Simulation summary

Within r2SCAN meta-GGA, monoclinic intermetallic Pt2AuAl4 [C2/m] is found to have a unscreened plasma energy of free electrons of 6.46 eV, a least unscreened plasma energy over polarisations of 3.92 eV, a lowest plasmon of 17.51 eV, a plasmonic quality −ε1/ε2 at 633 nm of 0.76, a sunlight absorbed by an opaque piece of 33 % and a daylight through a 10 nm film of 39 %.
Lu3Y13O24 [C2] was studied in r2SCAN meta-GGA, where its largest Pockels coefficient equals 0.22 pm/V, its largest n3r equals 1.65 pm/V and its largest n3r over the permittivity along the field equals 0.13 pm/V.
Within r²SCAN with HSE06 band edges, an O vacancy in rhombohedral barium zirconium oxide BaZrO3 [R-3c] (remark: further charges may be stable) is found to have a transition level above valence band (+2/+1) of 3.30 eV, a transition level below conduction band (+2/+1) of 1.41 eV, a transition level above valence band (+1/0) of 4.26 eV and a transition level below conduction band (+1/0) of 0.44 eV.
a film of Ni(001) on Sb2O3(100) was studied in r²SCAN+rVV10 (remark: this method failed a lab check: a work of adhesion's change between two substrates), where its work of separation equals 0.85 J/m², its work of adhesion (at most twice the metal's surface energy) equals 0.85 J/m² and its contact angle equals 135 degrees.
TiGe2O6 [C2] was studied in r2SCAN meta-GGA, where its shear modulus equals 18 GPa and its Young's modulus equals 43 GPa.
Within r2SCAN meta-GGA, monoclinic sodium zirconium oxide NaZrO3 [C2/m] is found to have a formation energy of -2.69 eV/atom.
The (001) surface of orthorhombic iron nickel germanide Fe5Ni6Ge [Immm] (10.5 Å slab) was studied in DFT (PBEsol), where its magnetic moment equals 1.36 μB/atom.
PtSiS [Pca21] (at 300 K) was studied in r2SCAN meta-GGA, where its lattice thermal conductivity within one 100 nm grain (a) equals 14 W/(m K), its lattice thermal conductivity within one 100 nm grain (b) equals 9.5 W/(m K) and its lattice thermal conductivity within one 100 nm grain (c) equals 15 W/(m K).
cubic tantalum tungsten oxide TaWO6 [Fm-3m] was studied in r2SCAN meta-GGA (remark: metallic, and in good metals electrons carry most of the heat), where its bulk over shear modulus equals 2.18, its longitudinal sound speed equals 7.45 km/s, its transverse sound speed equals 3.98 km/s, its mean sound speed equals 4.44 km/s, its Debye temperature equals 544 K and its minimum lattice thermal conductivity equals 1.4 W/(m K).
A Co vacancy in orthorhombic CoSbS [Pbca] (defect formation energy minimized over growth conditions) was studied in r²SCAN with HSE06 band edges (remark: further charges may be stable), where its formation energy with Fermi level at valence band top (charge 0) equals 1.91 eV and its formation energy with Fermi level at valence band top (charge -1) equals 2.09 eV.
monoclinic manganese gallium aluminum sulfide MnGa2AlS6 [C2/c] was studied in r2SCAN meta-GGA, where its volume equals 19.1 Å³/atom.
Within HSE06 hybrid DFT, monoclinic LiBrO3 [P21] is found to have a computed band gap of 6.44 eV.
trigonal barium gallium hydride BaGa2H2 [P-3m1] was studied in HSE06 + SOC, where its undoped conductivity over relaxation time (300 K) equals 17 ×10¹⁸ per Ω m s, its undoped conductivity over relaxation time (600 K) equals 20 ×10¹⁸ per Ω m s and its undoped conductivity over relaxation time (900 K) equals 24 ×10¹⁸ per Ω m s.
Within r2SCAN meta-GGA, triclinic intermetallic W2Mo13 [P-1] is found to have a states at Fermi level with spin-orbit coupling of 0.52 per eV per atom.
Within r2SCAN meta-GGA, Cs3Ba(AsO4)2 [C2/m] is found to have a mean Bader charge (Cs) of 0.87 e, a mean Bader charge (Ba) of 1.67 e, a mean Bader charge (As) of 2.76 e and a mean Bader charge (O) of -1.23 e.
Within r2SCAN meta-GGA, hexagonal intermetallic Ca2PtIn3 [P63/mmc] is found to have a bulk modulus of 67 GPa.